Calculated properties

With DFT-PBEsol, we obtain for Zn₄CdO₅ (Immm) (on the lattice of MgZn4O5) a theoretical direct band gap of 0.693 eV. Calculations on Al4GaNP4 (Imm2) (-2% uniaxial strain along [001]) with DFT (LDA) yield a theoretical direct band gap of 0.612 eV. Calculations on TiMgCl₆ (R3̄) with GW (G0W0 from PBE) yield a theoretical direct band gap of 4.085 eV. Calculations on AgCNSe (Pnnm) with GW (G0W0 from HSE06) yield a theoretical direct band gap of 3.722 eV. With DFT-PBEsol, we obtain for Mg₇CaO₈ (P3m1) a theoretical direct band gap of 3.251 eV. With hybrid DFT (HSE06), we obtain for the (112̄0) face of Bi₂BaO₆ (P3̄1m) (11.2 Å film) a theoretical direct band gap of 2.747 eV. When bulk Bi2BaO6 (P-31m) is measured, the optical gap is 2.6 eV (diffuse reflectance). Calculations on NaS (P1̄) with r2SCAN0 yield a theoretical direct band gap of 3.876 eV. Calculations on La₄N₂O₃ (C2/m) (+1.6% biaxial strain in the (001) plane) with hybrid DFT (HSE06) yield a theoretical direct band gap of 2.887 eV, an E(ε) − E(0) of 4.148 meV per atom and a mean in-plane stress (negative in compression) of 2.225 GPa.